DFT results

* Rb$_2$UWSb$_2$O$_{12}$ (Pmc2$_1$), temperature: 300: Boltzmann equation in r²SCAN mean lattice thermal conductivity in r2SCAN at 300 K 1.1 W/(m K), lattice thermal conductivity in its worst direction at 300 K by the Boltzmann equation in r2SCAN 1.02 W/(m K), ratio of the best direction's lattice thermal conductivity to the worst's at 300 K by the Boltzmann equation in r2SCAN 1.18, mean width of the phonons, as a share of their frequency, in r2SCAN at 300 K 3.9 %, share of the lattice thermal conductivity that is tunnelling between modes at 300 K by the Boltzmann equation in r2SCAN 42.00 %